Calculated properties

* heideite (FeS4Ti2): DFT-r2SCAN width of the hyperbolic energy window 0.00 eV, CIE 1976 a,b chroma 7, perceptual lightness L* 61.2, CIELAB a* 7, b* 0.0, minimum plasma energy over polarizations 1.59 eV
* Ta2CrB6 (space group P6/mmm): DFT-r2SCAN width of the hyperbolic energy window 0.00 eV, CIE 1976 a,b chroma 5, perceptual lightness L* 81, CIELAB a* 1, b* 4, minimum plasma energy over polarizations 5.22 eV
* hcp Al (space group P63/mmc): DFT-r2SCAN width of the hyperbolic energy window 0.00 eV, CIE 1976 a,b chroma 0.0, perceptual lightness L* 98, CIELAB a* 0.00, b* 0.0, minimum plasma energy over polarizations 12.44 eV
* CaGeRu (space group No. 129): DFT-r2SCAN width of the hyperbolic energy window 0.06 eV, CIE 1976 a,b chroma 6, perceptual lightness L* 72, CIELAB a* 2, b* 6, minimum plasma energy over polarizations 1.08 eV